Crystal	Functional	Result
Fm3̄m hafnium nitride (100)/R3̄m copper indium oxide (011̄2) interface	r²SCAN+rVV10	minimum interfacial distance 2.13 Å; interface dipole barrier -1.53 eV
P3₁21 aluminum phosphate (101̄0)/Fm3̄m hafnium oxide (110) interface	r²SCAN+rVV10	minimum interfacial distance 1.70 Å
P6₃/mmc V₂GaC(0001)/R3̄ Ba₂BiSbO₆(101̄1) interface	r²SCAN+rVV10	minimum interfacial distance 1.96 Å; interface dipole barrier 2.73 eV
Fm3̄m silver(111)/Pnma gadolinium orthogallate (100) interface	r²SCAN+rVV10	minimum interfacial distance 2.30 Å; interface dipole barrier 0.653 eV
Cmcm nickel monoboride (010)/P6₃/mmc indium monoselenide (0001) interface	r²SCAN+rVV10	minimum interfacial distance 2.59 Å; interface dipole barrier 0.58 eV
Fm3̄m platinum(100)/R3̄m cadmium chloride (0001) interface	r²SCAN+rVV10	minimum interfacial distance 2.78 Å; interface dipole barrier 0.921 eV
P4₂/mnm ruthenium dioxide (110)/P3̄m1 zirconium diselenide (0001) interface	r²SCAN+rVV10	minimum interfacial distance 2.85 Å; interface dipole barrier 0.15 eV
Fm3̄m calcium(100)/P3̄m1 lanthanum oxysulfide (011̄1) interface	r²SCAN+rVV10	minimum interfacial distance 2.24 Å; interface dipole barrier 0.714 eV
Im-3m Ta(110) on Pmn21 AgCu2PS4(110)	r²SCAN+rVV10	minimum interfacial distance 2.36 Å; interface dipole barrier -0.0772 eV
Fm-3m Pd(100) on F-43m BN(110)	r²SCAN+rVV10	minimum interfacial distance 2.09 Å; interface dipole barrier -0.15 eV
Pm-3m BaMoO3(100) on P4/nmm LaCuOSe(102)	r²SCAN+rVV10	minimum interfacial distance 2.04 Å; interface dipole barrier 0.0222 eV
P6₃/mmc hafnium(101̄0)/P2/c scandium tantalate (010) interface	r²SCAN+rVV10	minimum interfacial distance 2.06 Å; interface dipole barrier 0.87 eV